First-principles data

Calculations on monoclinic Mn3FeB3C (#6) ((001) plane strained biaxially by +0.8%) with PBEsol+DMFT yield a Sommerfeld constant of 61.208 mJ/(mol K²).